r2SCAN meta-GGA predicts that Y<sub>5</sub>Au<sub>2</sub>Sb in I4/mcm has an ε<sub>2</sub>^inter(0.5 eV) of 47, an ε<sub>2</sub>^inter(0.75 eV) of 43, an ε<sub>2</sub>^inter(1 eV) of 36, an ε<sub>2</sub>^inter(1.25 eV) of 27, an ε<sub>2</sub>^inter(1.5 eV) of 19 and an ε<sub>2</sub>^inter(2 eV) of 12.
r2SCAN meta-GGA gives ordered Hf<sub>0.5</sub>Zr<sub>0.5</sub>Si<sub>2</sub> in Amm2 an ε<sub>2</sub>^inter(0.5 eV) of 29, an ε<sub>2</sub>^inter(0.75 eV) of 30, an ε<sub>2</sub>^inter(1 eV) of 27, an ε<sub>2</sub>^inter(1.25 eV) of 25, an ε<sub>2</sub>^inter(1.5 eV) of 22 and an ε<sub>2</sub>^inter(2 eV) of 24.
r2SCAN meta-GGA gives CaIr<sub>2</sub>GaGe in P4/nmm an ε<sub>2</sub>^inter(0.5 eV) of 45, an ε<sub>2</sub>^inter(0.75 eV) of 50, an ε<sub>2</sub>^inter(1 eV) of 35, an ε<sub>2</sub>^inter(1.25 eV) of 25, an ε<sub>2</sub>^inter(1.5 eV) of 23 and an ε<sub>2</sub>^inter(2 eV) of 20.
r2SCAN meta-GGA gives TiNiCuZn in F-43m an ε<sub>2</sub>^inter(0.5 eV) of 51, an ε<sub>2</sub>^inter(0.75 eV) of 60, an ε<sub>2</sub>^inter(1 eV) of 31, an ε<sub>2</sub>^inter(1.25 eV) of 18, an ε<sub>2</sub>^inter(1.5 eV) of 13 and an ε<sub>2</sub>^inter(2 eV) of 23.
r2SCAN meta-GGA predicts that TiNb4Al in P21/m has an ε<sub>2</sub>^inter(3 eV) of 17 and an ε<sub>2</sub>^inter(5 eV) of 12.
r2SCAN meta-GGA predicts that CoMn2S4 in Fd-3m has an ε<sub>2</sub>^inter(3 eV) of 9.3 and an ε<sub>2</sub>^inter(5 eV) of 6.0.
r2SCAN meta-GGA gives Ca2AuSi3 in Fmmm an ε<sub>2</sub>^inter(0.5 eV) of 18, an ε<sub>2</sub>^inter(0.75 eV) of 31, an ε<sub>2</sub>^inter(1 eV) of 14, an ε<sub>2</sub>^inter(1.25 eV) of 9.0, an ε<sub>2</sub>^inter(1.5 eV) of 7.4 and an ε<sub>2</sub>^inter(2 eV) of 11.
r2SCAN meta-GGA predicts that Ba2Ag5Ga5 in Amm2 has an ε<sub>2</sub>^inter(0.5 eV) of 61, an ε<sub>2</sub>^inter(0.75 eV) of 53, an ε<sub>2</sub>^inter(1 eV) of 35, an ε<sub>2</sub>^inter(1.25 eV) of 35, an ε<sub>2</sub>^inter(1.5 eV) of 28 and an ε<sub>2</sub>^inter(2 eV) of 22.
r2SCAN meta-GGA gives Rh<sub>3</sub>Cu<sub>2</sub>Sb in P-3m1 an ε<sub>2</sub>^inter(3 eV) of 14 and an ε<sub>2</sub>^inter(5 eV) of 6.4.
r2SCAN meta-GGA gives YRuAl<sub>3</sub> in Pm-3m an ε<sub>2</sub>^inter(3 eV) of 13 and an ε<sub>2</sub>^inter(5 eV) of 12.
r2SCAN meta-GGA gives Ca<sub>3</sub>Pt<sub>2</sub>Zn<sub>2</sub>As<sub>4</sub> in P-3m1 an ε<sub>2</sub>^inter(0.5 eV) of 3.0, an ε<sub>2</sub>^inter(0.75 eV) of 2.6, an ε<sub>2</sub>^inter(1 eV) of 2.6, an ε<sub>2</sub>^inter(1.25 eV) of 7.8, an ε<sub>2</sub>^inter(1.5 eV) of 11 and an ε<sub>2</sub>^inter(2 eV) of 6.4.
r2SCAN meta-GGA gives CeAu4Si2 in Cmmm an ε<sub>2</sub>^inter(3 eV) of 12 and an ε<sub>2</sub>^inter(5 eV) of 6.5.
r2SCAN meta-GGA gives LaTiP2 in R-3m an ε<sub>2</sub>^inter(3 eV) of 12 and an ε<sub>2</sub>^inter(5 eV) of 8.8.
r2SCAN meta-GGA predicts that Ni<sub>6</sub>GaTe<sub>2</sub> in I4mm has an ε<sub>2</sub>^inter(0.5 eV) of 97, an ε<sub>2</sub>^inter(0.75 eV) of 49, an ε<sub>2</sub>^inter(1 eV) of 55, an ε<sub>2</sub>^inter(1.25 eV) of 36, an ε<sub>2</sub>^inter(1.5 eV) of 30 and an ε<sub>2</sub>^inter(2 eV) of 18.
r2SCAN meta-GGA gives ordered Sr<sub>1.5</sub>Ca<sub>1.5</sub>Zn<sub>2</sub> in Amm2 an ε<sub>2</sub>^inter(0.5 eV) of 86, an ε<sub>2</sub>^inter(0.75 eV) of 48, an ε<sub>2</sub>^inter(1 eV) of 33, an ε<sub>2</sub>^inter(1.25 eV) of 23, an ε<sub>2</sub>^inter(1.5 eV) of 12 and an ε<sub>2</sub>^inter(2 eV) of 6.4.
r2SCAN meta-GGA gives PdNb<sub>4</sub>Se<sub>8</sub> in P6<sub>3</sub>/mmc an ε<sub>2</sub>^inter(0.5 eV) of 35, an ε<sub>2</sub>^inter(0.75 eV) of 24, an ε<sub>2</sub>^inter(1 eV) of 15, an ε<sub>2</sub>^inter(1.25 eV) of 5.6, an ε<sub>2</sub>^inter(1.5 eV) of 4.3 and an ε<sub>2</sub>^inter(2 eV) of 7.4.
r2SCAN meta-GGA gives CoNi<sub>2</sub>Ir in P2/m an ε<sub>2</sub>^inter(0.5 eV) of 94, an ε<sub>2</sub>^inter(0.75 eV) of 64, an ε<sub>2</sub>^inter(1 eV) of 56, an ε<sub>2</sub>^inter(1.25 eV) of 45, an ε<sub>2</sub>^inter(1.5 eV) of 36 and an ε<sub>2</sub>^inter(2 eV) of 27.
r2SCAN meta-GGA gives ScHfIn<sub>6</sub> in P4/mmm an ε<sub>2</sub>^inter(0.5 eV) of 118, an ε<sub>2</sub>^inter(0.75 eV) of 42, an ε<sub>2</sub>^inter(1 eV) of 23, an ε<sub>2</sub>^inter(1.25 eV) of 24, an ε<sub>2</sub>^inter(1.5 eV) of 27 and an ε<sub>2</sub>^inter(2 eV) of 28.
r2SCAN+rVV10 predicts that Sr<sub>3</sub>Mg<sub>2</sub>Bi<sub>4</sub> in C2/m has an ε<sub>2</sub>^inter(0.5 eV) of 14, an ε<sub>2</sub>^inter(0.75 eV) of 16, an ε<sub>2</sub>^inter(1 eV) of 12, an ε<sub>2</sub>^inter(1.25 eV) of 9.9, an ε<sub>2</sub>^inter(1.5 eV) of 6.5 and an ε<sub>2</sub>^inter(2 eV) of 7.5.
r2SCAN meta-GGA predicts that Cr2RhB2 in Immm has an ε<sub>2</sub>^inter(3 eV) of 21 and an ε<sub>2</sub>^inter(5 eV) of 9.5.
r2SCAN meta-GGA predicts that Mg<sub>3</sub>Ir<sub>4</sub>Si in I4/mmm has an ε<sub>2</sub>^inter(0.5 eV) of 29, an ε<sub>2</sub>^inter(0.75 eV) of 9.2, an ε<sub>2</sub>^inter(1 eV) of 4.6, an ε<sub>2</sub>^inter(1.25 eV) of 5.2, an ε<sub>2</sub>^inter(1.5 eV) of 6.9 and an ε<sub>2</sub>^inter(2 eV) of 13.
r2SCAN meta-GGA predicts that Pd<sub>15</sub>Zn<sub>4</sub>Sb in P4/mmm has an ε<sub>2</sub>^inter(3 eV) of 11 and an ε<sub>2</sub>^inter(5 eV) of 5.4.
r2SCAN meta-GGA predicts that Ca2YMg2 in Cmmm has an ε<sub>2</sub>^inter(3 eV) of 7.7 and an ε<sub>2</sub>^inter(5 eV) of 3.2.
r2SCAN meta-GGA predicts that Fe<sub>5</sub>Sn in P-3m1 has an ε<sub>2</sub>^inter(3 eV) of 14 and an ε<sub>2</sub>^inter(5 eV) of 6.4.
r2SCAN+U gives titanium monoxide in P-6m2 an ε<sub>2</sub>^inter(0.5 eV) of 9.2, an ε<sub>2</sub>^inter(0.75 eV) of 7.0, an ε<sub>2</sub>^inter(1 eV) of 6.9, an ε<sub>2</sub>^inter(1.25 eV) of 12, an ε<sub>2</sub>^inter(1.5 eV) of 17 and an ε<sub>2</sub>^inter(2 eV) of 25.
r2SCAN meta-GGA predicts that Sc<sub>3</sub>Mg<sub>2</sub>Zr<sub>2</sub> in Cmmm has an ε<sub>2</sub>^inter(3 eV) of 13 and an ε<sub>2</sub>^inter(5 eV) of 5.9.
r2SCAN meta-GGA predicts that Hf<sub>6</sub>IrSn in R-3 has an ε<sub>2</sub>^inter(0.5 eV) of 79, an ε<sub>2</sub>^inter(0.75 eV) of 56, an ε<sub>2</sub>^inter(1 eV) of 37, an ε<sub>2</sub>^inter(1.25 eV) of 30, an ε<sub>2</sub>^inter(1.5 eV) of 28 and an ε<sub>2</sub>^inter(2 eV) of 24.
r2SCAN+rVV10 gives Mg5BiSb2 in Immm an ε<sub>2</sub>^inter(3 eV) of 17 and an ε<sub>2</sub>^inter(5 eV) of 7.6.
r2SCAN meta-GGA gives Ba<sub>3</sub>Mg<sub>4</sub>Si<sub>4</sub> in Immm an ε<sub>2</sub>^inter(3 eV) of 20 and an ε<sub>2</sub>^inter(5 eV) of 5.8.
r2SCAN+rVV10 predicts that Sr2NiP in R3m has an ε<sub>2</sub>^inter(0.5 eV) of 23, an ε<sub>2</sub>^inter(0.75 eV) of 29, an ε<sub>2</sub>^inter(1 eV) of 11, an ε<sub>2</sub>^inter(1.25 eV) of 9.0, an ε<sub>2</sub>^inter(1.5 eV) of 6.0 and an ε<sub>2</sub>^inter(2 eV) of 9.3.
r2SCAN meta-GGA gives Ca<sub>2</sub>Rh<sub>4</sub>InAs<sub>3</sub> in P-4m2 an ε<sub>2</sub>^inter(0.5 eV) of 57, an ε<sub>2</sub>^inter(0.75 eV) of 57, an ε<sub>2</sub>^inter(1 eV) of 37, an ε<sub>2</sub>^inter(1.25 eV) of 29, an ε<sub>2</sub>^inter(1.5 eV) of 20 and an ε<sub>2</sub>^inter(2 eV) of 14.
r2SCAN meta-GGA gives FeCu4ZnAl2 in P4/mmm an ε<sub>2</sub>^inter(0.5 eV) of 33, an ε<sub>2</sub>^inter(0.75 eV) of 20, an ε<sub>2</sub>^inter(1 eV) of 19, an ε<sub>2</sub>^inter(1.25 eV) of 18, an ε<sub>2</sub>^inter(1.5 eV) of 17 and an ε<sub>2</sub>^inter(2 eV) of 13.